{"compound": "Ti2In5", "space_group": "P4/mbm", "method": "PET-OMat-S (machine-learned potential)", "volume of the conventional unit cell [Å³]": 308.8, "number of formula units Z": 2}
{"compound": "hcp lutetium", "method": "r2SCAN+SOC", "volume of the conventional unit cell (2 atoms) [Å³]": 57.62}
{"compound": "Pd2Au2Sn intermetallic", "space_group": "P3m1, no. 156", "method": "MACE-MPA-0 (machine-learned potential)", "volume of the conventional unit cell [Å³]": 98.39, "number of formula units Z": 1}
{"compound": "Tl3SbTe3", "space_group": "R3m, no. 160", "method": "WC", "volume of the conventional unit cell (hexagonal axes) [Å³]": 705.7, "number of atoms in the cell": 21}
{"compound": "Ta3Ir4Ga intermetallic", "space_group": "C2/m, no. 12", "method": "r²SCAN", "volume of the conventional unit cell (Z = 4) [Å³]": 495.0, "volume per atom [Å³]": 15.47}
{"compound": "In3Ga2AsP4", "space_group": "R3m, no. 160", "method": "r²SCAN", "volume of the conventional unit cell (hexagonal axes, 30 atoms) [Å³]": 721.6, "volume per atom [Å³]": 24.05}
{"compound": "CoSi", "space_group": "F-43m", "method": "WC", "volume of the conventional unit cell (8 atoms) [Å³]": 127.3}
{"compound": "nickel gallium antimonide Ni2GaSb", "space_group": "Pmn21, no. 31", "method": "GGA-PBEsol", "volume of the conventional unit cell (8 atoms) [Å³]": 117.9}
{"compound": "Si6SnC2Ge3", "space_group": "Fmm2, no. 42", "method": "LDA", "volume of the conventional unit cell [Å³]": 860.8, "number of formula units Z": 4}
{"compound": "ordered Mo0.5W1.5S3", "space_group": "Pm, no. 6", "method": "GGA-PBEsol", "volume of the conventional unit cell [Å³]": 159.7, "number of atoms in the cell": 10, "volume per atom [Å³]": 15.97}
{"compound": "Ti2Cl3Br3", "space_group": "Pm", "method": "LDA", "volume of the conventional unit cell [Å³]": 377.0, "number of atoms in the cell": 16}
{"compound": "SnGe3F8", "space_group": "C2, no. 5", "method": "SevenNet-0 (machine-learned potential)", "volume of the conventional unit cell [Å³]": 423.6, "number of formula units Z": 2}
{"compound": "strontium iridium arsenide SrIrAs2", "space_group": "R-3m, no. 166", "method": "r²SCAN", "volume of the conventional unit cell (hexagonal axes) [Å³]": 253.7, "number of atoms in the cell": 12}
{"compound": "Ti4Rh7Si6", "space_group": "Im-3m", "method": "r²SCAN", "volume of the conventional unit cell (34 atoms) [Å³]": 480.8, "volume per atom [Å³]": 14.14}
{"compound": "CdTl2In2As4Se", "space_group": "R3m, no. 160", "method": "MACE-MPA-0+D3(BJ) (machine-learned potential)", "volume of the conventional unit cell (hexagonal axes) [Å³]": 883.5, "number of formula units Z": 3}
{"compound": "Cu2VTe3S", "space_group": "Cm, no. 8", "method": "r2SCAN+D3(BJ)", "volume of the conventional unit cell [Å³]": 357.1, "number of formula units Z": 2}
{"compound": "orthorhombic lithium thioindate", "method": "MS2", "volume of the conventional unit cell (Z = 4) [Å³]": 362.7}
{"compound": "scandium aluminum selenide ScAlSe3", "space_group": "C2/m, no. 12", "method": "rev-vdW-DF2", "volume of the conventional unit cell [Å³]": 487.4, "number of atoms in the cell": 20}
{"compound": "chalcopyrite magnesium germanium phosphide", "method": "r2SCANh", "volume of the conventional unit cell [Å³]": 351.0, "number of formula units Z": 4}
{"compound": "barium dimolybdate", "space_group": "Cc, no. 9", "method": "r²SCAN", "volume of the conventional unit cell (Z = 4) [Å³]": 580.8}
{"compound": "iron zirconium fluoride FeZrF7", "space_group": "Cmc21, no. 36", "method": "r2SCAN+U+rVV10", "volume of the conventional unit cell [Å³]": 1810, "number of formula units Z": 16}
{"compound": "manganese(III) hydroxide", "space_group": "Cc, no. 9", "method": "r2SCAN+rVV10", "volume of the conventional unit cell (Z = 4) [Å³]": 205.8}
{"compound": "tetragonal tungsten trioxide", "space_group": "P4/nmm, no. 129", "method": "vdW-DF3-opt1", "volume of the conventional unit cell (8 atoms) [Å³]": 112.2, "volume per atom [Å³]": 14.02}
{"compound": "Zr2Ti2CN3", "space_group": "R3m, no. 160", "method": "r²SCAN", "volume of the conventional unit cell (hexagonal axes) [Å³]": 264.8, "number of atoms in the cell": 24}